Within r2SCAN+rVV10, the tetragonal TeO2(110)/cubic NiSi2(111) interface (remark: an idealized interface; this method failed its lab check) is found to have an inverse interface capacitance 1/C_i (ions frozen) of 1.4 m²/F and an EOT adder in the frozen-ion approximation of 0.5 Å.

Within r2SCAN+rVV10, the tetragonal LaOF(001)/tetragonal Mo2N(001) interface (remark: an idealized interface; this method failed its lab check) is found to have an inverse interface capacitance 1/C_i (ions frozen) of -1.6 m²/F and an EOT adder in the frozen-ion approximation of -0.6 Å.

the orthorhombic SrZrO3(010)/cubic Al(100) interface was studied in r2SCAN+rVV10 (remark: an idealized interface; this method failed its lab check), where its inverse interface capacitance 1/C_i (ions frozen) equals -2.4 m²/F and its EOT adder in the frozen-ion approximation equals -0.8 Å.

Within r2SCAN+rVV10, the cubic ZrO2(110) (distorted by relaxation)/cubic Ag(110) interface (remark: an idealized interface; this method failed its lab check) is found to have an inverse interface capacitance 1/C_i (ions frozen) of 1.6 m²/F and an EOT adder in the frozen-ion approximation of 0.5 Å.